{"compound": "ScGa₃/3C-SiC(110) Schottky junction", "method": "DFT (r2SCAN)", "interfacial energy per unit area (γ_int) [J/m²]": 1.80}
{"compound": "MgSn", "space_group": "C2/m, no. 12", "method": "DFT (r2SCAN)", "plasma energy ħω_p [eV]": 7.00, "Fermi-surface rms average of v_F [×10⁵ m/s]": 11.1, "bulk resistivity × electron mean free path [×10⁻¹⁶ Ω m²]": 12.1, "min. plasma freq. [eV]": 5.36, "largest principal plasma frequency [eV]": 8.65, "electrical resistivity times electron mean free path (ρ·λ) for transport along the best axis [×10⁻¹⁶ Ω m²]": 8.89}
{"compound": "InAl₂P₃", "space_group": "Cc, no. 9", "system": "Al on the In site (AlIn), at the allowed chemical potentials that minimize its formation energy", "method": "r2SCAN with HSE06 band edges", "defect formation energy of the 0 charge state for E_F at the valence band edge [eV]": 0.09}
{"compound": "TiGe", "space_group": "Pnma, no. 62", "method": "hybrid DFT (HSE06)", "average volume per atom [Å^3/atom]": 15.7}
{"compound": "Tl3MoBr2Cl6", "space_group": "P-1", "method": "r2SCAN+U+rVV10", "absolute value of the spin moment μ_S at the Mo site (SOC included) [μ_B]": 2.09}
{"compound": "ordered ZnSe₀.₂Te₀.₈", "space_group": "Imm2, no. 44", "method": "DFT (r2SCAN)", "lowest optical phonon frequency at Γ (imaginary shown as negative) [cm-1]": 44.84}
{"compound": "Ca₁₁SnSb₉", "space_group": "Iba2, no. 45", "system": "119Sn Mössbauer spectrum", "method": "r2SCAN+rVV10", "isomer shift (IS) at the Sn site relative to CaSnO₃ or SnO₂ [mm/s]": 2.52, "Sn quadrupole splitting [mm/s]": -0.62, "principal EFG component V_zz at the Sn site [×10²¹ V/m²]": 7.14, "asymmetry parameter η of the Sn EFG tensor": 0.55}
{"compound": "pyrochlore-type Pd₂In₂O₇", "method": "DFT (r2SCAN)", "Pd RMS displacement per axis at 298 K [Å]": 0.047, "In RMS displacement per axis at 298 K [Å]": 0.067, "O RMS displacement per axis at 298 K [Å]": 0.069}
{"compound": "RhPS", "space_group": "P2₁3, no. 198", "method": "DFT (r2SCAN)", "average volume per atom [Å^3/atom]": 15.1}
{"compound": "C₁₅H₁₅F₃N₂O₂S", "space_group": "P-1, no. 2", "method": "r2SCAN with spin–orbit coupling", "r²SCAN energy gap with spin-orbit interaction [eV]": 2.98}
{"compound": "AuCu3-type PrSn₃", "method": "DFT (r2SCAN)", "shortest Pr–Sn bond length [Å]": 3.38}
{"compound": "Mg₂ZrZn₃", "space_group": "P4/mmm, no. 123", "method": "DFT (r2SCAN)", "unscreened intraband plasma energy [eV]": 4.67, "lowest unscreened intraband plasma energy over electric-field directions [eV]": 3.55, "first (lowest) plasmon energy [eV]": 14.04, "plasmonic quality factor −ε_1/ε_2 at 633 nm": 0.27, "solar absorptance at zero transmittance [%]": 33, "luminous transmittance of a 10 nm thick film [%]": 19}
{"compound": "LaIrIn₅", "space_group": "P4/mmm, no. 123", "method": "DFT (r2SCAN)", "La-5d N(E_F) per eV per La atom": 0.37, "La-4f N(E_F) per eV per La atom": 0.14, "Ir-5d N(E_F) per eV per Ir atom": 0.33, "In-5s N(E_F) per eV per In atom": 0.054, "In-5p N(E_F) per eV per In atom": 0.22}
{"compound": "Cs3Sr2NpO6", "space_group": "C2/m", "method": "DFT (r2SCAN)", "shortest Np–O bond length [Å]": 2.15, "shortest Sr–O bond length [Å]": 2.55, "shortest Cs–O bond length [Å]": 2.99}
{"compound": "Re2O4Cl5", "space_group": "P1", "method": "r2SCAN+rVV10", "remark": "without LO-TO splitting", "highest optical phonon frequency at Γ [cm-1]": 1065}
{"compound": "LiTlYBr₅", "space_group": "C2/c, no. 15", "method": "r2SCAN+rVV10", "E_hull [meV atom⁻¹]": 44, "cohesive energy per atom [eV per atom]": 3.68, "ρ_calc [g cm⁻³]": 4.46, "formation energy per atom including spin-orbit coupling [eV per atom]": -1.690}
{"compound": "Na₃TbDy₂O₆", "space_group": "C2/m, no. 12", "method": "DFT (r2SCAN)", "electron effective mass m_e* along the b direction [m₀]": 0.42, "electron mass parallel to the a-axis [m₀]": 0.42, "effective electron mass along c* [m₀]": 0.47}
{"compound": "Ba₂CaFeV₂F₁₄", "space_group": "C2/c, no. 15", "method": "r2SCAN+U", "density of states effective mass for electrons [m₀]": 27, "effective DOS N_c (T = 300 K) [cm⁻³]": 3.5e+21, "splitting between the lowest CB and the next like-spin CB [eV]": 0.00, "E_CBM(opposite spin) − E_CBM [eV]": 1.28, "hole DOS mass m_dh [m₀]": 25, "effective density of states for holes at T = 300 K [cm⁻³]": 3.2e+21}
{"compound": "CoNi₁₂Ag₃", "space_group": "P4/mmm, no. 123", "method": "hybrid DFT (HSE06)", "remark": "doubtful: the cell isn't fully relaxed", "calculated energy band gap [eV]": 0.00}
{"compound": "HfAg", "space_group": "P21/m", "method": "DFT (PBEsol)", "remark": "doubtful: it relaxed to a cell whose proportions differ from the given one's by over 8%; without LO-TO splitting", "highest optical phonon frequency at Γ [cm-1]": 195}
{"compound": "chalcopyrite CdSiAs₂", "space_group": "I-42d, no. 122", "method": "DFT (r2SCAN)", "static ε_r": 13.9}
{"compound": "VFeIrNi", "space_group": "Pmmm, no. 47", "method": "PBEsol+SOC", "remark": "doubtful", "calculated energy band gap [eV]": 0.00}
{"compound": "CsCuUSe3", "space_group": "Cmcm", "system": "(001) surface, ending in half a plane of CsCuSe over Se", "method": "r2SCAN+rVV10", "work function φ [eV]": 3.78}
{"compound": "(001) ordered RhAs₀.₅Sb₀.₅ surface", "space_group": "P2₁/c, no. 14", "system": "11.5 Å thin film", "method": "hybrid DFT (HSE06)", "work function φ [eV]": 4.82}